Simulation summary

Compound  Symmetry  Theory  Remark  Result
Sr  Im-3m  WC  -  unit cell volume 98.16 Å³; number of atoms in the cell 2; volume per atom 49.08 Å³
tetragonal TiMoAgCu2  I4mm  PBEsol  -  unit cell volume 141.1 Å³; number of atoms in the cell 10
tetragonal Ta2Ni3  P4/nmm  PET-OMat-S (machine-learned potential)  -  unit cell volume (Z = 2) 137.3 Å³
Sc4HfP5  P63/mmc  r2SCAN  -  unit cell volume (20 atoms) 371.2 Å³; volume per atom 18.56 Å³
cubic NaLiSiH6  F-43m  PBEsol+D3(BJ)  -  conventional cell volume (36 atoms) 324.8 Å³
Ta2NbAsN2  Amm2  PBEsol  -  cell volume 152.1 Å³; number of formula units Z 2
CsCl-type ScRu  -  BEEF-vdW  -  volume of the unit cell (Z = 1) 33.30 Å³
HoS  Fm-3m  r2SCAN  -  unit cell volume (8 atoms) 163.5 Å³
Li2NiZrS4  P2/m  PET-OMat-S (machine-learned potential)  -  unit cell volume 137.7 Å³; number of formula units Z 1; volume per atom 17.22 Å³
cubic CoFe  Pm-3m  PBEsol  doubtful: the cells may differ in a second way, such as a distortion that only some of them made, so their differences needn't come from the stated change  volume of the unit cell 21.85 Å³; number of atoms in the cell 2; volume per atom 10.93 Å³
VO  Pbcm  r2SCAN  -  conventional cell volume (8 atoms) 77.44 Å³; volume per atom 9.680 Å³
rhombohedral LiBiTiSnO6  R3  PET-OMat-S (machine-learned potential)  -  conventional cell volume (hexagonal axes) 741.7 Å³; number of atoms in the cell 60; volume per atom 12.36 Å³
PdBr2  C2/m  r²SCAN+rVV10  -  cell volume V 160.6 Å³; number of atoms in the cell 6; volume per atom 26.77 Å³
trigonal TiTaNbN3  P3m1  SCAN  -  volume of the unit cell 62.02 Å³; number of formula units Z 1; volume per atom 10.34 Å³
monoclinic CsRbK2Cd4As4  C2/m  HSE12  -  unit cell volume 770.1 Å³; number of formula units Z 2
tetragonal YZr2Au3  P4/mmm  PET-OMAD-S (machine-learned potential)  -  cell volume 121.9 Å³; number of formula units Z 1